Simulation summary

With r2SCAN, we obtain for Cr4TlGa [P4/nmm] (remark: doubtful: the cells may be in different spin or electronic states, so their differences needn't come from the stated change) a cell volume (12 atoms) of 174.1 Å³.
With r2SCAN, we obtain for B2 MnNi [Pm-3m] a conventional cell volume (2 atoms) of 24.92 Å³ and a volume per atom of 12.46 Å³.
With r2SCAN, we obtain for TiW$_{7}$ intermetallic [P4/mmm] a unit cell volume (8 atoms) of 126.6 Å³.
With r2SCAN, we obtain for niobium tantalum vanadium selenide (NbTa$_{2}$VSe$_{8}$) [P$\bar{1}$] (remark: not the ground state) a unit-cell volume (12 atoms) of 266.4 Å³.
Calculations on gold antimonide (Au$_{3}$Sb) [Pm$\bar{3}$m] with r2SCAN yield a unit cell volume (4 atoms) of 77.80 Å³ and a volume per atom of 19.45 Å³.
Calculations on Na2 O4 P1 Tl1 [I$\bar{4}$2m] with PBEsol yield a unit-cell volume of 231.0 Å³ and a number of formula units Z of 2.
With HSE06, we obtain for CdF2 [P63/mmc] a volume of the unit cell (6 atoms) of 74.34 Å³.
Calculations on S1 Se1 Zn2 [R3m] with LDA yield a cell volume V (hexagonal axes) of 246.2 Å³ and a number of formula units Z of 3.
Calculations on niobium molybdenum nitride (NbMoN$_{2}$) [P$\bar{6}$m2] with optB88-vdW yield a unit cell volume (4 atoms) of 42.90 Å³.
With r²SCAN+D4, we obtain for strontium zinc bismuth arsenide (Sr$_{2}$ZnBiAs) [Cmc2$_{1}$] a unit cell volume of 614.9 Å³ and a number of atoms in the cell of 20.
Calculations on IrSn intermetallic [Cmcm] with r2SCAN yield a volume of the conventional unit cell of 155.9 Å³ and a number of atoms in the cell of 8.
Calculations on barium hafnium oxide (Ba$_{2}$HfO$_{4}$) [I4/mmm] with r2SCAN yield a volume of the unit cell of 233.9 Å³ and a number of formula units Z of 2.
With r2SCAN, we obtain for Ce5PuP6 [C2/m] a unit cell volume (Z = 2) of 616.3 Å³ and a volume per atom of 25.68 Å³.
Calculations on Ba2SnPbO6 [C2/m] with vdW-DF-cx yield a unit cell volume (Z = 2) of 300.5 Å³.
Calculations on Ge1 Si2 Sn1 [Pmm2] with PBE yield a unit-cell volume of 197.7 Å³, a number of atoms in the cell of 8 and a volume per atom of 24.71 Å³.
Calculations on rutile rhenium(IV) oxide with PBEsol yield a unit-cell volume of 64.51 Å³, a number of formula units Z of 2 and a volume per atom of 10.75 Å³.
With MACE-MPA-0 (machine-learned potential), we obtain for gallium aluminum antimonide (GaAl$_{3}$Sb$_{4}$) [I$\bar{4}$2m] a conventional cell volume (32 atoms) of 956.1 Å³.
With r²SCANh, we obtain for L12-ordered Fe$_{3}$Pt a cell volume V of 53.08 Å³ and a number of atoms in the cell of 4.
With r2SCAN, we obtain for HfCuSi2 [P4/nmm] a volume of the unit cell (8 atoms) of 120.6 Å³ and a volume per atom of 15.07 Å³.
With PBEsol, we obtain for TaNbWAg3 [Pm] a unit cell volume (Z = 1) of 99.08 Å³ and a volume per atom of 16.51 Å³.
With r2SCAN, we obtain for NiRh2Sb3Te3 [P212121] a unit cell volume of 795.2 Å³ and a number of formula units Z of 4.
Calculations on Ga4 P1 Sb3 [P$\bar{4}$3m] with SevenNet-0 (machine-learned potential) yield a unit cell volume of 219.4 Å³ and a number of formula units Z of 1.
Calculations on MgZr4N5 [Immm] with HSE06 yield a volume of the unit cell of 232.3 Å³ and a number of formula units Z of 2.
With r²SCAN+rVV10, we obtain for Ca1 H1 O4 Ta1 [Cm] a volume of the conventional unit cell of 175.4 Å³ and a number of atoms in the cell of 14.
Calculations on Sr2PdCuAs2 [P-6m2] with MACE-MPA-0 (machine-learned potential) yield a unit cell volume (6 atoms) of 141.0 Å³.
Calculations on GdBiFe2O6 [Pmc21] with r2SCAN yield a cell volume V (Z = 2) of 234.4 Å³.
With PBE, we obtain for cobalt nickel silicide (CoNi$_{2}$Si$_{6}$) [P$\bar{3}$m1] a unit cell volume of 117.9 Å³ and a number of formula units Z of 1.
With HSEsol, we obtain for Nb2C [P-3m1] a cell volume (Z = 1) of 41.06 Å³.
Calculations on AuCu$_{2}$ intermetallic [I4/mmm] with PBEsol yield a cell volume (6 atoms) of 79.64 Å³ and a volume per atom of 13.27 Å³.
With r2SCAN, we obtain for Sr3Mo2N6 [Imm2] a cell volume V (22 atoms) of 351.6 Å³.
With PBEsol, we obtain for Cd1 Ge1 Se2 [P4/mmm] a unit-cell volume (4 atoms) of 87.53 Å³ and a volume per atom of 21.88 Å³.
With PBEsol, we obtain for yttrium nickel silicide (YNiSi) [P4/nmm] a unit cell volume (6 atoms) of 103.4 Å³.